First-principles data

Formula; Space group; Case; Theory; Remark; Result
Cs3P6N11; P4_132, No. 213; 300 K; DFT (r2SCAN); -; "median MFP of heat-carrying phonons 21 nm; thermal-conductivity-weighted median phonon group velocity 2.4 km s⁻¹; median heat-carrier lifetime 25 ps"
Sr3Pd2Ag3; Cmcm, No. 63; -; DFT (r2SCAN); -; "spectral width of the indefinite-permittivity range 0.00 eV; mean interband ε″ (800–2500 nm) 28"
La2GeN; Cmcm; -; DFT (r2SCAN); -; mean interband ε″ (800–2500 nm) 18
CaAl2S4; I4/m; -; DFT (PBEsol); -; "elastic tensor component C33 105.8 GPa; elastic tensor component C44 10.81 GPa; ν_VRH 0.216; polycrystalline longitudinal sound velocity 4.471 km s⁻¹; speed of sound (shear waves, polycrystal) 2.689 km s⁻¹; Debye temperature Θ_D from the average sound velocity 312.4 K"
FePd9Bi2; P4/mmm, No. 123; -; DFT (r2SCAN); -; "distance between the nearest iron and palladium atoms 2.71 Å; closest Pd–Pd contact distance 2.71 Å; distance between the nearest palladium and bismuth atoms 2.85 Å"
tavorite-type Fe(SO4)(OH); C2/c; -; r2SCAN+U; -; "n-type DOS effective mass 14 m₀; conduction-band effective DOS at 300 K 1.3e+21 per cm³; energy separation to the next conduction band of the same spin 0.00 eV; m_h* 2.8 m₀; m*_DOS,h 5.2 m₀; valence band effective density of states N_v at 300 K 2.9e+20 per cm³"
melt-quenched amorphous O0.5714In0.1429Ga0.1429Zn0.1429; -; P_{O} defect; hybrid DFT (HSE06); "this method missed its lab check; a learned potential made the glass"; "σ of the vertical level E − E_V over sites, q = 0 → +1 0.42 eV; σ of the vertical level E − E_V over sites, q = -1 → 0 0.17 eV"
Zr6Co5Ni; Immm, No. 71; -; DFT (r2SCAN); -; "distance between the nearest zirconium and cobalt atoms 2.77 Å; distance between the nearest zirconium and nickel atoms 2.77 Å"